Computed values

- rhombohedral Pb10Hf3Sn7O30 [R3]: r2SCAN+rVV10 conventional cell volume (hexagonal axes) 2462 Å³, number of atoms in the cell 150
- CuSn2Bi3 [P3]: r2SCAN+rVV10 conventional cell volume 2234 Å³, number of formula units Z 12
- LiAgC2 [P-6m2]: HSE06 conventional cell volume 67.77 Å³, number of atoms in the cell 4
- hexagonal Mn4PbBi3 [P63/mmc]: r²SCAN conventional cell volume (Z = 2) 384.2 Å³
- tetragonal Cs2TeCl4IBr [I4mm]: PET-OMat-S (machine-learned potential) conventional cell volume (18 atoms) 702.3 Å³, volume per atom 39.02 Å³
- rhombohedral CrSnS2 [R-3m]: HSE12s (remark: not the ground state) conventional cell volume (hexagonal axes) 252.5 Å³, number of formula units Z 3, volume per atom 21.04 Å³
- Y4NiS3 [P2/c]: r²SCAN conventional cell volume (16 atoms) 345.3 Å³
- hexagonal Sc8FeGa3 [P63mc]: r²SCAN conventional cell volume (24 atoms) 484.1 Å³
- tetragonal Cr13CoIr2 [P4/mmm]: PBEsol (remark: doubtful) conventional cell volume 187.0 Å³, number of atoms in the cell 16
- tetragonal Zr2AgAl2 [P4/mbm]: r²SCAN conventional cell volume (10 atoms) 190.9 Å³, volume per atom 19.09 Å³
- Mg2CdSe3 [Cmc21]: WC conventional cell volume 654.5 Å³, number of formula units Z 4
- orthorhombic La2Ag3Ni [Pmm2]: SevenNet-0 (machine-learned potential) conventional cell volume (Z = 1) 143.9 Å³, volume per atom 23.98 Å³
- trigonal Ga2TeSe [P-3m1]: PBE+D3(BJ) conventional cell volume 217.5 Å³, number of formula units Z 2
- tetragonal Mg3W4Mo4B8 [I-4m2]: r2SCAN+rVV10 conventional cell volume (Z = 2) 450.7 Å³
- tetragonal Mo5Si3 [I4/mcm]: r²SCAN conventional cell volume (32 atoms) 455.0 Å³
- triclinic Cu3ZnGa2Si5AsP12 [P1]: r²SCAN conventional cell volume 442.3 Å³, number of formula units Z 1